DFT results

| Formula | Symmetry | Theory | Result |
|---|---|---|---|
| RbLiSnF6 | P312 | HSE06 | cell volume (9 atoms) 155.5 Å³ |
| Zn2Sn2AsP3 | C2 | r2SCAN | unit cell volume (16 atoms) 371.8 Å³ |